DFT results

formula & space group & functional & result \\
\hline
Ni4As3Se5 & R3, #146 & DFT-r2SCAN & energy above hull 21 meV/atom; cohesive energy 3.62 eV/atom; states at Fermi level 0.40 per eV per atom; unenhanced Sommerfeld coefficient 11.4 mJ/(mol K²); density 6.96 g/cm³ \\
TaNbW4 & C2/m & PBEsol+DMFT & electronic heat capacity coefficient γ 5.220 mJ/(mol K²) \\